Within r²SCAN fit to orders, Monte Carlo, SrCdOsO5 (C2/c) (transition: Néel) is found to have a Néel point from a spin-model fit to magnetic orders of 75 K.
Within r²SCAN+U fit to orders, Monte Carlo, LiFePO5 (C2/m, #12) (transition: Néel) is found to have a Néel point from a spin-model fit to magnetic orders of 97 K.
KMo2F7 (potassium molybdenum fluoride) (Fm-3m, #225) (transition: Néel) was studied in r²SCAN+U fit to orders, Monte Carlo, where its Néel point from a spin-model fit to magnetic orders equals 264 K.
Experiment gives BaMnF4 (Cmc21) a Néel temperature of 25 K (approximate). BaMnF4 (barium manganese fluoride) (Cmc21, #36) was studied in r²SCAN+U fit to orders, Monte Carlo, where its Néel point from a spin-model fit to magnetic orders equals 23 K.
Within r²SCAN+U fit to orders, Monte Carlo, BaFe2(PO4)2 (R-3, #148) is found to have a Néel point from a spin-model fit to magnetic orders of 61 K.
Within r²SCAN fit to orders, Monte Carlo, Na2RuSbO6 (R-3, #148) (transition: Néel) is found to have a Néel point from a spin-model fit to magnetic orders of 417 K.
CrMnAs (chromium manganese arsenide) (R-3m, #166) (transition: Néel) was studied in r²SCAN fit to orders, Monte Carlo, where its Néel point from a spin-model fit to magnetic orders equals 1009 K.
In the lab, FeOF (P42/mnm) shows a Néel temperature of 315 K. Within r²SCAN fit to orders, Monte Carlo, FeOF (Pmn21) (transition: Néel) is found to have a Néel point from a spin-model fit to magnetic orders of 569 K.
As measured, KFeO2 (Pbca) has a Néel temperature of 983 K. Within r²SCAN+U fit to orders, Monte Carlo, KFeO2 (potassium iron oxide) (P212121, #19) (transition: Néel) is found to have a Néel point from a spin-model fit to magnetic orders of 810 K.
Within r²SCAN+U fit to orders, Monte Carlo, RbAgNi2F6 (rubidium silver nickel fluoride) (R32, #155) is found to have a Néel point from a spin-model fit to magnetic orders of 162 K.
PbMn2O4 (lead manganese oxide) (Ama2, #40) (transition: Néel) was studied in r²SCAN+U+rVV10 fit to orders, Monte Carlo, where its Néel point from a spin-model fit to magnetic orders equals 83 K.
Within r²SCAN+U fit to orders, Monte Carlo, brownmillerite Sr2MnAlO5 (transition: Néel) is found to have a Néel point from a spin-model fit to magnetic orders of 40 K.